PtTiF6 (space group C2/m, #12); r²SCAN+rVV10; mean Bader charge (Pt) 1.25 e; mean Bader charge (Ti) 2.52 e; mean Bader charge (F) -0.63 e
Er5(BO3)2F9 (space group C2/c, #15); r²SCAN; mean Bader charge (Er) 2.35 e; mean Bader charge (B) 2.42 e; mean Bader charge (O) -1.55 e; mean Bader charge (F) -0.81 e
BaCo2Al5 (space group Immm, #71); r²SCAN; mean Bader charge (Ba) 1.15 e; mean Bader charge (Co) -3.64 e; mean Bader charge (Al) 1.23 e
BaPdSi (space group P21/c); r²SCAN; mean Bader charge (Ba) 1.26 e; mean Bader charge (Pd) -1.09 e; mean Bader charge (Si) -0.17 e